Simulation summary

Mg$_{13}$Mn(110) surface (C2/m), 14.2 Å film by HSE06 hybrid DFT (remark: not the ground state) => vacuum work function 3.72 eV
VPt$_8$(110) surface (I4/mmm), 11.7 Å film by WC => vacuum work function 5.28 eV
V4Cr5 (I4/mmm), (110) surface, 12.2 Å film by DFT-LDA => vacuum work function 5.08 eV
Cr$_3$Si$_4$(110) surface (I4/mmm), 10.7 Å film by r2SCAN+rVV10 => vacuum work function 4.51 eV
BaMn$_4$O$_8$(121) surface (I4/m), terminated by 3 O, with Mn beneath by r2SCAN meta-GGA => vacuum work function 4.24 eV
NdRuAsO(100) surface (P4/nmm), NdRuAsO-terminated, with NdRuAsO beneath by r2SCAN meta-GGA => vacuum work function 3.81 eV
Mn2NbSn (Fm-3m), (331) surface by r2SCAN+rVV10 => vacuum work function 4.45 eV
V6O13 (Fmmm), (115) surface, ending in 5 O over V by r2SCAN meta-GGA => vacuum work function 5.47 eV
Sb$_3$Te$_2$S$_2$(20$\bar{1}$) surface (C2/m) by r2SCAN+rVV10 => vacuum work function 4.24 eV
Co2NbGa (Fm-3m), (100) surface, ending in half a plane of Co over NbGa by r2SCAN meta-GGA => vacuum work function 4.14 eV
ReIr$_2$(0001) surface (P6$_3$/mmc) by r2SCAN+rVV10 => vacuum work function 5.18 eV
Y6Zn23 (Fm-3m), (110) surface, ending in half a plane of Zn over 2 Y by r2SCAN meta-GGA => vacuum work function 3.64 eV
Y$_2$IrPtIn$_4$(100) surface (Amm2), In-terminated, with YIr beneath by r2SCAN meta-GGA => vacuum work function 3.98 eV
Mg$_4$Rh$_7$P$_6$(110) surface (Im$\bar{3}$m), Mg$_2$RhP$_2$-terminated, with 2 Rh beneath by r2SCAN meta-GGA => vacuum work function 3.57 eV
RbCd$_4$As$_3$(0001) surface (R$\bar{3}$m) by r2SCAN meta-GGA => vacuum work function 1.21 eV
C54 TiSi2 (Fddd), (111) surface, ending in Si over Si and Ti by r2SCAN meta-GGA => vacuum work function 4.52 eV; vs measured: TiSi2 (Fddd): work function = 4 eV